First-principles data

Task: estimate the PET-OMAD-S (machine-learned potential) result for SrCu$_2$Se$_2$ (space group I4/mmm).
Answer: unit cell volume (10 atoms) 193.9 Å³

Q: What does LDA give for Ni$_4$Sn (space group R-3m)?
A: The volume of the unit cell (hexagonal axes, 15 atoms) is 188.2 Å³ and the volume per atom is 12.54 Å³.

Q: What does MACE-MPA-0 (machine-learned potential) give for HfZr2 (space group I4/mmm)?
A: The unit cell volume (Z = 2) is 137.7 Å³ and the volume per atom is 22.96 Å³.

Q: What does optB88-vdW give for CF4 (space group Cmc21)?
A: The unit cell volume (Z = 4) is 217.0 Å³ and the volume per atom is 10.85 Å³.

Task: estimate the BEEF-vdW result for SrZnSi (space group P6$_3$/mmc).
Answer: conventional cell volume (Z = 2) 146.3 Å³

Task: estimate the PBEsol result for La$_4$O$_3$ (space group I4/mmm).
Answer: cell volume 266.9 Å³, number of formula units Z 2 and volume per atom 19.06 Å³

Task: estimate the r2SCAN result for Li4BaAs2 (space group R-3m).
Answer: cell volume (hexagonal axes) 431.5 Å³ and number of atoms in the cell 21

Task: estimate the PBEsol result for CeZn2GaAl (space group Imm2).
Answer: unit-cell volume 183.3 Å³, number of atoms in the cell 10 and volume per atom 18.33 Å³

Q: What does PBEsol give for Rb$_2$Sn$_2$SbBi (space group P3m1)?
A: The cell volume is 233.4 Å³ and the number of formula units Z is 1.

Task: estimate the r2SCAN result for Au$_2$SiO$_3$ (space group Cc).
Answer: unit cell volume (24 atoms) 344.7 Å³

Q: What does PBE give for B2 CaTl?
A: The unit cell volume is 59.36 Å³ and the number of formula units Z is 1.

Task: estimate the r2SCAN result for ullmannite-type PdSbSe.
Answer: unit-cell volume 260.9 Å³, number of formula units Z 4 and volume per atom 21.74 Å³

Task: estimate the PET-OMat-S (machine-learned potential) result for nickel monoboride (NiB) (space group Pnma).
Answer: unit cell volume 64.36 Å³ and number of formula units Z 4

Q: What does SevenNet-l3i5 (machine-learned potential) give for rock-salt BaS (space group Fm-3m)?
A: The unit cell volume is 269.2 Å³ and the number of formula units Z is 4.

Q: What does WC give for InGa3P4 (space group Pm)?
A: The unit cell volume is 174.4 Å³, the number of atoms in the cell is 8 and the volume per atom is 21.80 Å³.

Task: estimate the r2SCAN+rVV10 result for Na$_2$Ba$_3$Te$_2$F$_4$ (space group I4/mmm).
Answer: conventional cell volume (Z = 2) 548.5 Å³ and volume per atom 24.93 Å³